La4OPb2 in I4/mmm by r2SCAN → width of the hyperbolic range of photon energy 0.00 eV, chroma C* 0.0, lightness L* 71, redness a* 0.00, yellowness b* 0.0, least plasma energy over polarisations 1.88 eV